Calculated properties

crystal & space group & theory & result \\
\hline
Ba$_{6}$AsS$_{2}$I$_{3}$ & C2/m & r2SCAN+rVV10 & resistivity times mean free path along worst axis 39.6 ×10⁻¹⁶ Ω m² \\
FeW$_{3}$B$_{3}$ & Cmcm & r²SCAN & mean Bader charge (W) 0.84 e; mean Bader charge (Fe) 0.04 e; mean Bader charge (B) -0.85 e \\